crystal & space group & system & theory & median free path (heat carriers) [nm] & median speed (heat carriers) [km/s] & median lifetime (heat carriers) [ps] \\
\hline
MoBr3 & P63/mcm & at 600 K & r²SCAN+U+rVV10 & 6.9 & 2.3 & 3.1 \\
Rb2PdSe2 (rubidium palladium selenide) & Immm & at 300 kelvin & r²SCAN+rVV10 & 18 & 1.9 & 8.8 \\
SrZrSi2O7 & C2 & at 600 K & r2SCAN & 2.7 & 2.9 & 0.93 \\
B2 MnNi & Pm-3m & at 300 kelvin & r2SCAN & 30 & 2.9 & 11 \\